Calculated properties

compound; symmetry; method; conventional cell volume [Å³]; number of formula units Z
Cs₂HfF₆; P3̄m1; DFT (LDA); 157.6; 1